{"formula": "Mn3Fe3Ga2", "sg": "Amm2, #38", "xc": "SevenNet-0 (machine-learned potential)", "unit cell volume [Å³]": 192.2, "number of atoms in the cell": 16}
{"formula": "SnGe2Si", "sg": "R-3m, #166", "xc": "r2SCAN meta-GGA", "cell volume V (hexagonal axes, 24 atoms) [Å³]": 601.4}
{"formula": "GeSiC2", "sg": "P3m1", "xc": "r2SCAN meta-GGA", "unit cell volume [Å³]": 44.45, "number of formula units Z": 1}
{"formula": "In2PSb", "sg": "P-4m2", "xc": "DFT (PBE)", "cell volume V [Å³]": 124.8, "number of formula units Z": 1, "volume per atom [Å³]": 31.20}
{"formula": "SiSn", "sg": "R-3m", "xc": "PET-OMAD-S (machine-learned potential)", "unit cell volume (hexagonal axes) [Å³]": 322.4, "number of formula units Z": 6}
{"formula": "CuSn3O4", "sg": "P4mm", "xc": "rev-vdW-DF2", "unit cell volume [Å³]": 133.7, "number of atoms in the cell": 8, "volume per atom [Å³]": 16.72}
{"formula": "NiPd", "sg": "P63/mmc, #194", "xc": "DFT (PBE)", "unit cell volume [Å³]": 53.47, "number of formula units Z": 2}
{"formula": "Ag2BaO2", "sg": "I41/amd, #141", "xc": "HSE06 hybrid DFT", "cell volume V (Z = 4) [Å³]": 376.8}
{"formula": "Pb3P2As4Cl4", "sg": "P3m1, #156", "xc": "rev-vdW-DF2", "unit cell volume [Å³]": 347.3, "number of formula units Z": 1}
{"formula": "Na2CuF4", "sg": "P21/c, #14", "xc": "r2SCAN meta-GGA", "cell volume (Z = 2) [Å³]": 168.1}
{"formula": "Sc2ZrCo", "sg": "Pnma, #62", "xc": "r2SCAN meta-GGA", "conventional cell volume (Z = 4) [Å³]": 322.4}
{"formula": "B4N2PSb", "sg": "Cm, #8", "xc": "GFN1-xTB (tight binding)", "unit cell volume (16 atoms) [Å³]": 173.5}
{"formula": "AgTe2Se", "sg": "I4/mmm, #139", "xc": "SevenNet-0 (machine-learned potential)", "volume of the unit cell [Å³]": 215.0, "number of atoms in the cell": 8}
{"formula": "CoCu2", "sg": "C2/m, #12", "xc": "DFT (PBEsol)", "unit-cell volume (12 atoms) [Å³]": 132.9, "volume per atom [Å³]": 11.07}
{"formula": "NaTlSe2", "sg": "I-42d, #122", "xc": "HSEsol", "unit cell volume (16 atoms) [Å³]": 496.6}
{"formula": "BaCuZnGa2", "sg": "I-4m2, #119", "xc": "r2SCAN meta-GGA", "unit cell volume (Z = 2) [Å³]": 212.7, "volume per atom [Å³]": 21.27}
{"formula": "CsSmW2O8", "sg": "P-3m1", "xc": "r2SCAN meta-GGA", "unit-cell volume [Å³]": 265.7, "number of formula units Z": 1, "volume per atom [Å³]": 22.14}
{"formula": "SrCaCoAl", "sg": "Cm, #8", "xc": "HSE06 hybrid DFT", "unit-cell volume (8 atoms) [Å³]": 234.9}
{"formula": "Sr2Fe2O5", "sg": "Pmmm", "xc": "r2SCAN meta-GGA", "unit-cell volume (Z = 1) [Å³]": 114.1}
{"formula": "Ca3GeN3", "sg": "R-3, #148", "xc": "PET-MAD-S 1.6 (machine-learned potential)", "volume of the unit cell (hexagonal axes) [Å³]": 674.1, "number of formula units Z": 6, "volume per atom [Å³]": 16.05}
{"formula": "Cs4UCl7", "sg": "C2/m, #12", "xc": "r²SCAN+U", "cell volume [Å³]": 963.8, "number of atoms in the cell": 24, "volume per atom [Å³]": 40.16}
{"formula": "TiTe4", "sg": "P4/mcc, #124", "xc": "r2SCAN meta-GGA", "unit cell volume [Å³]": 302.7, "number of formula units Z": 2}
{"formula": "langasite-type Ca3Ga3TaSi2O14", "xc": "rev-vdW-DF2", "unit-cell volume (23 atoms) [Å³]": 286.1}
{"formula": "cubic K3Bi", "sg": "Fm-3m, #225", "xc": "SevenNet-0 (machine-learned potential)", "cell volume V [Å³]": 669.0, "number of formula units Z": 4}